Simulation summary

r2SCAN+rVV10 with HSE06 band edges predicts that Te on the Ga site in Ga2TeS2 (I4_1md) (under the most favorable growth conditions for the defect) (remark: further charges may be stable) has a formation energy with Fermi level in mid gap of 1.99 eV.
r2SCAN gives BaYCu10 (Pmmm) a mean Bader charge (Ba) of 1.15 e, a mean Bader charge (Y) of 1.76 e and a mean Bader charge (Cu) of -0.29 e.
r2SCAN gives Ti3Ga2N (P4_132) a shear modulus of 109 GPa, a Young's modulus of 269 GPa, a Poisson ratio of 0.24, a density of 6.18 g/cm³, a hydrostatic bulk modulus of 170 GPa and a universal anisotropy index of 0.00.
r2SCAN predicts that Ru2CuAl3 (P2/m) has a volume of 13.1 Å³ per atom.